## C13H8N4S4 (space group No. 15)
r²SCAN+rVV10 results
hole effective mass along [010]: 6.0 m0
valence-band hole effective mass at an angle of 16° to the reciprocal axis c*: 7.3 m0
m* of holes at 16° from the a-axis: 8.3 m0

## InPtY2, (110) surface slab, thickness: approx. 10 Å, indexing: ordered cell, substitution: Cd for outermost In
r2SCAN results
density of states within about 0.2 eV of the Fermi energy: 0.683 states/eV per atom

## ordered AlAs0.625Sb0.375 (space group No. 160)
r²SCAN+D3(BJ)-ATM results
remark: doubtful: it includes the strain energy of another functional's geometry
E_f: -0.43 eV per atom

## Al15YEr4 (space group No. 166)
r2SCAN results
spectral width of the indefinite-permittivity range: 0.00 eV
average interband dielectric loss factor ε″ over the 800–2500 nm band: 42

## NbTi2C2 (space group No. 15)
r2SCAN results
color coordinate L*: 74
colour parameter a*: 2
yellowness (b*): 4
CIELAB chroma C*: 5

## NbYC2 (space group No. 166)
r2SCAN results
K0: 211 GPa

## Zn3Y (space group No. 63)
r2SCAN results
real relative permittivity (n² − k²) at 633 nm: -1.3
imaginary dielectric function ε2(633 nm): 20

## double perovskite UCaSr2O6
r2SCAN results
C46: -3.7 GPa

## ordered ZnSiSb0.5As1.5 (space group No. 5), vacant As site (Va(As)), multiplicity 4, Wyckoff letter c, fractional position 0.25, 0.27, 0.74
HSE06 results
remark: further charges may be stable
transition level ε(+/−) measured from the VBM: 0.51 eV
transition level ε(+/−) measured down from the CBM: 0.87 eV
transition level ε(−/2−) measured from the VBM: 1.12 eV
transition level ε(−/2−) measured down from the CBM: 0.26 eV

## Dy3FeGe3 (space group C2/m)
r²SCAN+rVV10 results
volumetric mass density: 8.76 g cm⁻³
formation energy with respect to competing phases: 37 meV atom⁻¹
DOS(EF): 0.42 per eV per atom

## GaMg2SbO6 (space group No. 146)
r2SCAN results
ratio of bulk to shear moduli (K/G): 1.90
longitudinal wave speed cL: 7.63 km s⁻¹
shear sound velocity: 4.24 km s⁻¹
mean sound speed: 4.72 km s⁻¹
Debye temperature: 645 K
theoretical minimum κL: 1.9 W/(m K)

## TiGaSr2S5 (space group No. 36)
r2SCAN results
electron DOS effective mass: 13 m0
CB effective density of states at 300 K: 1.2e+21 cm⁻³
energy separation to the next conduction band of the same spin: 0.21 eV
effective mass (holes): 14 m0
hole density-of-states effective mass: 16 m0
effective valence band density of states (300 K): 1.5e+21 cm⁻³

## In6TeO12 (space group No. 148)
HSE06 results
computed largest Eg near the Fermi energy: 2.846 eV
computed HOMO-LUMO gap: 2.846 eV

## P42/mnm TaO2(100) on Cmc21 Si2N2O(010)
r²SCAN+rVV10 results
remark: this method failed a lab check: work of separation
work of separation (WoS): 3.04 J m-2

## Mg2Cs3Br7 (space group No. 139)
r²SCAN+rVV10 results
energy above the convex hull: 19 meV atom⁻¹
cohesive energy of the solid: 3.28 eV per atom
volumetric mass density: 4.14 g cm⁻³

## SmPm2NdN4 (space group No. 10)
r2SCAN results
remark: 4f levels left out
energy above the convex hull: 2 meV atom⁻¹
volumetric mass density: 8.00 g cm⁻³

## rhombohedral PdCoO2(01-15) on a hexagonal CdSe(10-10) substrate
r²SCAN+rVV10 with HSE06 band edges results
remark: this method failed a lab check: a barrier's change between two metals on one substrate
electron Schottky barrier: -0.154 eV
hole Schottky barrier: 1.61 eV

## Mn12Ge4N3 (space group No. 83)
r2SCAN results
bulk resistivity times mean free path along the axis where the product is largest: 35.3 ×10⁻¹⁶ Ω m²

## MnGe2Se4 (space group No. 166)
r²SCAN+rVV10 results
mean vibrational wavenumber of the Mn sublattice: 180 1/cm
mean vibrational wavenumber of the Ge sublattice: 135 1/cm
mean vibrational wavenumber of the Se sublattice: 131 1/cm

## Au(001) on WO3(−101) (monoclinic tungsten trioxide structure)
r²SCAN+rVV10 with HSE06 band edges results
electron Schottky barrier: 0.10 eV

## Ga3Y2Ge (space group No. 25)
r2SCAN results
Ge 4s electron count per atom (filled states): 1.2
occupied Ge 4s band center relative to the Fermi level: -9.74 eV
Ge 4p electron count per atom (filled states): 3.0
occupied Ge 4p band center relative to the Fermi level: -3.65 eV

## green phase CuYb2BaO5
HSE06 results
computed E_gap: 3.11 eV

## NpSm3Tl3S8 (space group No. 166)
HSE06 results
remark: 4f levels left out
computed smallest valence-to-conduction band separation at the same k-point: 1.91 eV

## SnPuNaCl6 (space group No. 163)
r²SCAN+U results
abs(m_spin) on Pu (SOC): 4.56 Bohr magnetons
net spin moment μS from a spin-orbit calculation: 4.85 μB per formula unit